{"compound": "Mg3Zn3S4Se2", "space_group": "P3m1", "system": "-1% uniaxial strain along [1-100]", "method": "PBEsol", "cell volume per atom [Å^3/atom]": 21.9}
{"compound": "Sc5PSe4", "space_group": "I4/m", "system": "at 8 GPa", "method": "PBEsol", "cell volume per atom [Å^3/atom]": 18.0}
{"compound": "ThPd4", "space_group": "P4/m", "method": "r²SCAN", "cell volume per atom [Å^3/atom]": 17.7}
{"compound": "Ba8Bi4O3", "space_group": "I4/mmm, No. 139", "method": "r2SCAN+rVV10", "cell volume per atom [Å^3/atom]": 35.0}